Q: What does r2SCAN+U give for BiCrSbO<sub>6</sub> [P4<sub>2</sub>nm] (at 300 K)?
A: The force from third-order IFCs as % of that from second-order IFCs at classical thermal displacements is 14, the % of heat-carrying phonon scattering from 4ph processes is 3 and the off-diagonal contribution to lattice thermal conductivity in percent is 3.

Task: estimate the DFT (r2SCAN) result for Ba<sub>3</sub>Er<sub>2</sub>Cu<sub>2</sub>PtO<sub>10</sub> [C2/m] (at 600 K).
Answer: force from third-order IFCs as % of that from second-order IFCs at classical thermal displacements 22, % of heat-carrying phonon scattering from 4ph processes 11 and off-diagonal contribution to lattice thermal conductivity in percent 22

Q: What does r2SCAN+U give for DyNi(SO₄)(OH)₃ [No. 62] (at 300 K)?
A: The force from third-order IFCs as % of that from second-order IFCs at classical thermal displacements is 15.

Task: estimate the r2SCAN+rVV10 result for GaSiPS [P3m1] (at 600 K).
Answer: force from third-order IFCs as % of that from second-order IFCs at classical thermal displacements 22, % of heat-carrying phonon scattering from 4ph processes 16 and off-diagonal contribution to lattice thermal conductivity in percent 0.00

Task: estimate the DFT (r2SCAN) result for Ag<sub>2</sub>InGaO<sub>4</sub> [P-3m1] (at 300 K).
Answer: force from third-order IFCs as % of that from second-order IFCs at classical thermal displacements 19, % of heat-carrying phonon scattering from 4ph processes 15 and off-diagonal contribution to lattice thermal conductivity in percent 2